Within GGA-PBEsol, LaInTeSe [R3m] (using the SmInTeSe cell parameters) is found to have a ⟨dNN⟩ of 3.049 Å and an average distance from the La site to its 6 nearest neighbors of 3.047 Å. Within r2SCAN+rVV10, a-Ga27.3Zr10.6O62.1 (remark: a learned potential made the glass) is found to have a density of 5.322 g/cm^3, a Young's modulus (Y) of 123.606 GPa, an average cation coordination of 5.202, a mean bond length ⟨d⟩ of 1.986 Å and an E_form of -2.517 eV atom⁻¹. YPd2In3 [P6/mmm] was studied in HSE, where its computed energy band gap equals 0.00 eV. Sr2TeI2 [R-3m] was studied in rev-vdW-DF2, where its incompressibility equals 17 GPa.